DFT results

At the r2SCAN+rVV10 level, Eu4OI6 (P63mc) shows a spacing between the uppermost valence band and the next one of like spin of 0.00 eV and an absolute energy difference between the majority- and minority-spin VBMs of 2.67 eV.
According to PBEsol+DMFT at 600 K with a fixed double counting, paramagnetic, the strontium lanthanum nickel nitride SrLa$_{5}$Ni$_{2}$N$_{6}$ (P4mm) (double counting: fixed, bands: pbesol, kelvin: 600) has an energy gap from paramagnetic DMFT of 0.0 eV, a correlation-induced mass enhancement calculated with DMFT of 2.18, an electronic specific heat coefficient γ per formula unit from dynamical mean-field theory of 53.7 mJ/(mol K²), a maximum persistent local magnetic moment along one axis in the paramagnetic state (DMFT) of 0.50 μ_B and a maximum instantaneous local moment along a single axis (DMFT) of 1.10 μ_B.
At the r2SCAN+rVV10 level, CaBi$_{2}$Cu$_{2}$O$_{4}$Se$_{2}$ (I4/mmm) shows an EFG tensor eigenvalue V$_{zz}$ for Ca of -1.80 ×10²¹ V/m², a quadrupole asymmetry parameter for calcium of 0.00, a magnitude of the Ca quadrupole coupling constant of 1.77 MHz, a maximum calcium nuclear quadrupole resonance (NQR) frequency of 0.380 MHz, an EFG tensor eigenvalue V$_{zz}$ for Bi of -25.4 ×10²¹ V/m² and a quadrupole asymmetry parameter for bismuth of 0.00.
According to r²SCAN, Hf$_{2}$CuAg intermetallic (P4mm) has an elastic stiffness constant C$_{11}$ of 183 GPa, an elastic stiffness constant C$_{12}$ of 96.3 GPa, an elastic stiffness constant C$_{13}$ of 111 GPa, an elastic stiffness constant C$_{33}$ of 175 GPa, an elastic stiffness constant C$_{44}$ of 70.5 GPa and an elastic stiffness constant C$_{66}$ of 79.1 GPa.
According to r²SCAN, the (110) facet of iridium vanadium oxide IrVO$_{5}$ (C2/c) (a half-occupied layer of O termination above V, O, a half-occupied layer of O and O) has an isotropic part of the surface stress tensor (positive for tension) of 0.1 N/m.
According to r2SCAN+U, the magnesium chromium titanium oxide Mg$_{30}$CrTiO$_{32}$ (P4/mmm) has a Cr 3d orbital occupancy per atom of 4.5, a DOS-weighted average of E − E$_{VBM}$ over occupied Cr 3d states of -2.78 eV, a Ti 3d orbital occupancy per atom of 2.6, a DOS-weighted average of E − E$_{VBM}$ over occupied Ti 3d states of -1.79 eV, an O 2p orbital occupancy per atom of 5.5 and a DOS-weighted average of E − E$_{VBM}$ over occupied O 2p states of -5.76 eV.
According to r²SCAN, BaAu$_{2}$ZnSn intermetallic (I$\bar{4}$m2) has a magnitude of the Zn quadrupole coupling constant of 9.18 MHz, a maximum zinc nuclear quadrupole resonance (NQR) frequency of 2.75 MHz, an EFG tensor eigenvalue V$_{zz}$ for Sn of -8.97 ×10²¹ V/m² and a quadrupole asymmetry parameter for tin of 0.00.
At the HSE06 level, $\mathrm{H_{O}}$ in amorphous Sc$_{2}$O$_{3}$ (remark: this method missed its lab check; a learned potential made the glass) shows a site-to-site standard deviation of the vertical transition level (0 → +1) relative to the valence band maximum of 0.16 eV and a site-to-site standard deviation of the vertical transition level (-1 → 0) relative to the valence band maximum of 0.20 eV.
At the r²SCAN level, CsIO$_{3}$ (010) (P2$_{1}$/m) shows a surface energy γ of 0.15 J/m2.
According to r²SCAN, CoNiAl2 (Pmma) (+2% biaxial strain in the (010) plane, other dimensions held) has an average nearest-neighbour interatomic distance of 2.481 Å, a shortest Co–X distance (X in the first shell) of 2.472 Å and a longest Co bond length in the first coordination shell of 2.494 Å.
According to vdW-DF-cx, CePO4 (P21/c) has a net magnetic moment μ of 0.17 Bohr magnetons per atom.
According to r²SCAN, the cobalt nickel arsenide CoNi$_{14}$As (Amm2) has an EFG tensor eigenvalue V$_{zz}$ for Co of 2.57 ×10²¹ V/m², a quadrupole asymmetry parameter for cobalt of 0.18, a magnitude of the Co quadrupole coupling constant of 26.1 MHz, a maximum cobalt nuclear quadrupole resonance (NQR) frequency of 5.58 MHz, an EFG tensor eigenvalue V$_{zz}$ for As of 0.96 ×10²¹ V/m² and a quadrupole asymmetry parameter for arsenic of 0.60.
According to r2SCAN+rVV10, $\mathrm{Mn_{Ti}}$ in titanium tantalum niobium carbide TiTa$_{2}$Nb$_{5}$C$_{4}$ (P3m1) (1 out of 4) (remark: doubtful: it includes the strain energy of another functional's geometry) has a ΔE$_{sub}$ of 1.22 eV.
At the r2SCAN+rVV10 level, the lanthanum aluminum selenide La$_{6}$Al$_{3}$Se$_{14}$ (P3) shows a bulk resistivity times mean free path along the axis where the product is largest of 130 ×10⁻¹⁶ Ω m².
At the r2SCAN+SOC level, CB electrons in lanthanum palladium scandium telluride LaPdScTe$_{3}$ (P2$_{1}$/m) (remark: The undoped crystal's own electrons and holes change the coefficient by 10 μV/K or more up to 10²⁰ per cm³ at 300 K, up to 10²⁰ at 600 K and up to 10²⁰ at 900 K, and the second set's often at heavier doping and lower temperature too. Those values hang on the overlap, and on giving electrons and holes the same relaxation time. r2SCAN can close a real gap. HSE06 gives these bands no gap) shows a peak thermoelectric power factor per relaxation time at 300 K of 2.7 ×10¹⁰ W/(m K² s), a peak thermoelectric power factor per relaxation time at 600 K of 8.8 ×10¹⁰ W/(m K² s) and a peak thermoelectric power factor per relaxation time at 900 K of 15 ×10¹⁰ W/(m K² s).
At the HSE06+SOC level, InP/Ga$_{0.5625}$In$_{0.4375}$As on a (001) InP substrate shows a conduction band offset of Ga0.5625In0.4375As with respect to InP of -0.303 eV, a valence band offset of InP with respect to Ga0.5625In0.4375As of -0.454 eV, a calculated band gap E$_{g}$ of InP of 1.384 eV and a calculated band gap E$_{g}$ of Ga0.5625In0.4375As of 0.627 eV.
According to r2SCAN and r2SCAN+rVV10, K2ZnBr4 (P21) has a static ε$_{r}$ of 6.2.
According to r²SCAN, MnPd$_{3}$Ag$_{2}$ intermetallic (Cmmm) has a Mn 3d PDOS at E$_{F}$ (states/eV/Mn atom) of 0.088, a Pd 4d PDOS at E$_{F}$ (states/eV/Pd atom) of 0.12 and an Ag 4d PDOS at E$_{F}$ (states/eV/Ag atom) of 0.040.
At the r²SCAN level, Ce$_{6}$PuMg$_{2}$ intermetallic (C2/m) shows a Fermi-level density of states g(E$_{F}$) in the presence of SOC of 1.42 per eV per atom.
According to r²SCAN, the barium zinc oxide Ba$_{3}$ZnO$_{4}$ (P2$_{1}$/m) has a mean atomic volume of 18.7 Å3/atom.
At the r2SCAN+rVV10 level, C$_{17}$H$_{14}$AgClN$_{2}$O$_{5}$ (P2$_{1}$/m) shows a density-of-states mass of conduction electrons of 3.2 m_e, a N$_{C}$ (300 K) of 1.4e+20 cm⁻³, a ΔE to next CB of 0.00 eV, a hole effective mass of 2.7 m_e, a m$_{h}$* (DOS) of 6.7 m_e and a hole effective density of states (Nv) at 300 K of 4.4e+20 cm⁻³.
According to r2SCAN+rVV10, C$_{14}$H$_{20}$N$_{2}$O$_{3}$ (C2) has a hole mass along the b-axis of 2.7 m_e and a hole eff. mass (a direction) of 32 m_e.
According to r2SCAN+rVV10, P63/mmc LiO(0001) on P2/c InNbO4(010) has a work of interfacial separation of 0.97 J/m2, a shortest nearest-neighbour distance across the interface of 1.85 Å and an interfacial dipole energy of -1.64 eV.
According to r2SCAN+SOC, CB electrons in Bi$_{2}$WO$_{4}$(TeO$_{3}$)$_{2}$ (C2/c) has a Seebeck coefficient at 900 K and a carrier concentration of 1e+18 cm⁻³ of -698 μV/K, a Seebeck coefficient at 900 K and a carrier concentration of 1e+19 cm⁻³ of -500 μV/K, a Seebeck coefficient at 900 K and a carrier concentration of 1e+20 cm⁻³ of -302 μV/K and a Seebeck coefficient at 900 K and a carrier concentration of 1e+21 cm⁻³ of -109 μV/K.